Computed values

r2SCAN+rVV10 run on GeBi (P3̄m1) finished: incompressibility = 36 GPa
DFT-r2SCAN run on Pb₂TiLiO₆ (R3), +3% uniaxial deformation along [11̄00], cell otherwise fixed finished: electronic DOS in a window of about ±0.2 eV centered on the Fermi energy = 0.272 states/eV per atom, total energy per atom referenced to zero strain = 6.084 meV atom⁻¹, σ_uniaxial (tensile > 0) = 5.413 GPa